Calculated properties

According to r2SCAN+rVV10, Sn₃Ba₂S₈ (space group #12) has a volume of 27.4 Å³ per atom.
At the DFT (r2SCAN) level, PtMo₂Ta₃ (space group #123) shows an interband ε2 (3 eV) of 16 and an interband ε2 (5 eV) of 16.
At the DFT (r2SCAN) level, a-W₅₈Ta₃₇Y₅ (remark: a learned potential made the glass) shows a density of 16.497 g/cm³ and a formation energy of 0.312 eV/atom.
At the r2SCAN+rVV10 level, ZrGeTe₃Se (space group #36) shows a shear modulus of 17.9 GPa, a Young's modulus of 44.0 GPa, a Poisson ratio of 0.23, a density of 5.97 g/cm³, a hydrostatic bulk modulus of 23.6 GPa and a universal anisotropy index of 1.4.
At the DFT (PBEsol) level, LaCr2Si2C (space group P4/mmm) (+1% uniaxial strain along [001], other dimensions held) shows a lowest optical phonon at the zone centre (negative if imaginary) of 163.1 cm⁻¹.
At the DFT (r2SCAN) level, Fe3Co3Rh2 (space group Cm) shows a volume of 12.3 Å³ per atom.
At the r2SCAN with HSE06's shift level, melt-quenched amorphous 79.5HfO₂-17.5Y₂O₃-3Al₂O₃ (mol%) (remark: a learned potential made the glass) shows a calculated Tauc gap of 5.446 eV and a refractive index at 633 nm of 2.041.
At the hybrid DFT (HSE06) level, PuU₂Sr₃N₆ (space group #12) shows a calculated band gap of 0.00 eV.